First-principles data

CrPSe (space group P213, #198) by PBE -> conventional cell volume (Z = 4) 213.5 Å³
ScNbRuFe (space group F-43m) by PBEsol -> conventional cell volume 236.9 Å³, number of formula units Z 4